Simulation summary

Q: What does PET-OMAD-S (machine-learned potential) give for S8 Sn1 Ti2 W1 (C2/m)?
A: The volume of the conventional unit cell (24 atoms) is 478.3 Å³.

Q: What does r2SCAN meta-GGA give for Cr8 Ta3 Zr1 (P-4m2)?
A: The volume of the conventional unit cell is 167.5 Å³, the number of formula units Z is 1 and the volume per atom is 13.96 Å³.

Task: estimate the r2SCAN+SOC result for Ga1 Y3 Zn2 (P4/mmm).
Answer: volume of the conventional unit cell (6 atoms) 136.0 Å³

Task: estimate the r2SCAN meta-GGA result for K1 N2 Np1 (C2/m).
Answer: volume of the conventional unit cell (8 atoms) 140.2 Å³

Q: What does r2SCAN meta-GGA give for Pd3AuIn (Cmcm)?
A: The volume of the conventional unit cell (20 atoms) is 335.2 Å³ and the volume per atom is 16.76 Å³.

Task: estimate the SevenNet-l3i5 (machine-learned potential) result for Hf2MnSe4 (C2/m).
Answer: volume of the conventional unit cell 301.7 Å³, number of formula units Z 2 and volume per atom 21.55 Å³

Task: estimate the PET-OMat-S+D3(BJ) (machine-learned potential) result for Al1 B5 N3 P3 (Amm2).
Answer: volume of the conventional unit cell (Z = 2) 301.0 Å³ and volume per atom 12.54 Å³

Task: estimate the DFT-LDA result for Au (Fm-3m).
Answer: volume of the conventional unit cell 67.29 Å³ and number of atoms in the cell 4

Q: What does PET-MAD-S 1.6 (machine-learned potential) give for Be1 S1 (P42/mnm)?
A: The volume of the conventional unit cell is 120.2 Å³ and the number of atoms in the cell is 8.

Task: estimate the PET-OMat-S (machine-learned potential) result for Co2 Mo1 Rh3 (P-6m2).
Answer: volume of the conventional unit cell (Z = 1) 80.85 Å³ and volume per atom 13.47 Å³

Task: estimate the r2SCAN meta-GGA result for Ca4 S3 Se1 (Cmmm).
Answer: volume of the conventional unit cell 381.4 Å³ and number of formula units Z 2

Q: What does DFT-LDA give for Au2Ag3 (R-3m)?
A: The volume of the conventional unit cell (hexagonal axes, Z = 3) is 246.0 Å³.

Task: estimate the GGA-PBE result for Cd2 Dy1 Fe4 (I4/mcm).
Answer: volume of the conventional unit cell (28 atoms) 493.1 Å³

Q: What does r2SCAN meta-GGA give for monoclinic ZrO2 (P21/c)?
A: The volume of the conventional unit cell is 141.7 Å³ and the number of formula units Z is 4.

Q: What does PET-OMAD-S (machine-learned potential) give for Al1 As3 B1 Ga1 (Cm)?
A: The volume of the conventional unit cell (12 atoms) is 232.7 Å³.

Q: What does r2SCAN meta-GGA give for Ca1 O13 Si3 Y4 (P-6)?
A: The volume of the conventional unit cell is 513.2 Å³ and the number of formula units Z is 2.

Task: estimate the rVV10 result for Au1 Cu3 F8 (C2/m) (remark: not the ground state).
Answer: volume of the conventional unit cell 312.6 Å³ and number of formula units Z 2

Q: What does r2SCAN meta-GGA give for Al6 As7 Ga2 P1 (Cm)?
A: The volume of the conventional unit cell is 724.1 Å³ and the number of formula units Z is 2.

Task: estimate the r2SCAN+rVV10 result for Ga2 Mo2 Nb1 (P4/mbm).
Answer: volume of the conventional unit cell (10 atoms) 155.1 Å³ and volume per atom 15.51 Å³

Task: estimate the r2SCAN meta-GGA result for Ac4 Ba1 Ni1 S4 (Pmmn).
Answer: volume of the conventional unit cell (Z = 4) 1151 Å³

Task: estimate the GGA-PBEsol result for Co2 Pd1 Si5 Ti1 (P3m1).
Answer: volume of the conventional unit cell 126.1 Å³, number of atoms in the cell 9 and volume per atom 14.01 Å³

Q: What does rev-vdW-DF2 give for Al2 As3 In4 Sb3 (P3m1)?
A: The volume of the conventional unit cell (Z = 1) is 370.5 Å³.

Q: What does PET-OMat-S (machine-learned potential) give for Co4 Ni4 Pd5 (I4/m)?
A: The volume of the conventional unit cell (26 atoms) is 330.1 Å³ and the volume per atom is 12.70 Å³.

Q: What does r2SCAN meta-GGA give for K3BiF6 (Fm-3m)?
A: The volume of the conventional unit cell (40 atoms) is 842.4 Å³.